{"formula": "Sr2Ir2Sn", "sg": "C2/c", "xc": "r2SCAN+rVV10", "cell volume [Å³]": 488.2, "number of formula units Z": 4}
{"formula": "NaTi2O4", "sg": "Pnma", "xc": "DFT (r2SCAN)", "volume of the conventional unit cell [Å³]": 292.0, "number of atoms in the cell": 28}
{"formula": "ZrS2", "sg": "P2_1/c", "xc": "GFN1-xTB (tight binding)", "unit cell volume [Å³]": 253.1, "number of atoms in the cell": 12}
{"formula": "GeSi11", "sg": "Cm", "xc": "GFN1-xTB (tight binding)", "unit-cell volume [Å³]": 532.0, "number of atoms in the cell": 24}
{"formula": "BiY2O2", "sg": "I4/mmm", "xc": "DFT (r2SCAN)", "unit-cell volume (Z = 2) [Å³]": 201.9}
{"formula": "Rb5AuO2Se", "sg": "P4/mmm", "xc": "DFT (r2SCAN)", "volume of the conventional unit cell (9 atoms) [Å³]": 292.5, "volume per atom [Å³]": 32.50}
{"formula": "Lu8O8H7F", "sg": "R3m", "xc": "DFT (r2SCAN)", "conventional cell volume (hexagonal axes) [Å³]": 848.5, "number of atoms in the cell": 72, "volume per atom [Å³]": 11.78}
{"formula": "ordered InP0.5Sb0.5", "sg": "P3m1", "xc": "DFT (r2SCAN)", "conventional cell volume [Å³]": 121.2, "number of atoms in the cell": 4}
{"formula": "Ga2MoVHf2", "sg": "P-4m2", "xc": "TM", "volume of the unit cell (Z = 1) [Å³]": 100.7}
{"formula": "CdZn3Se4", "sg": "P-43m", "xc": "DFT-PBE", "unit cell volume [Å³]": 200.5, "number of formula units Z": 1, "volume per atom [Å³]": 25.07}
{"formula": "UO3", "sg": "C2/c", "xc": "DFT (r2SCAN)", "unit-cell volume (32 atoms) [Å³]": 427.8}
{"formula": "Al3P2As", "sg": "P3m1", "xc": "DFT-PBEsol", "unit cell volume (6 atoms) [Å³]": 127.5}